Computed values

- Cu1 Na1 P1 (P63/mmc): r²SCAN enthalpy of formation -0.32 eV/atom
- Al6 As3 P2 Sb1 (Cm): r2SCAN+D4 enthalpy of formation -0.56 eV/atom
- C3 Mo1 Ti2 (P63/mmc): r²SCAN enthalpy of formation -0.76 eV/atom
- Re1 Sb1 Ta1 Tc1 (P4/nmm): r2SCAN+rVV10 enthalpy of formation -0.08 eV/atom